Computed values

K5PS in P4/mmm
functional: PET-OMat-S (machine-learned potential)
lowest optical phonon at the zone centre (negative if imaginary): 43.74 cm⁻¹

monoclinic iron cobalt phosphide FeCoP₆ in C2/m, No. 12
functional: r²SCAN
elastic constant (C11): 305 GPa
elastic constant (C12): 64.7 GPa
elastic constant (C13): 70.9 GPa
elastic constant (C22): 304 GPa
elastic constant (C23): 68.4 GPa
elastic constant (C33): 295 GPa

wurtz-stannite ZnCu₂SiS₄
functional: PBEsol
remark: without LO-TO splitting
highest zone-center phonon frequency: 510 cm⁻¹

tetragonal Hf-Zr-Pt compound HfZrPt in P4/mmm, No. 123
functional: r²SCAN
shear modulus: 63.5 GPa
Young's modulus: 167 GPa
Poisson ratio: 0.32
density: 13.1 g/cm³
hydrostatic bulk modulus: 151 GPa
universal anisotropy index: 0.45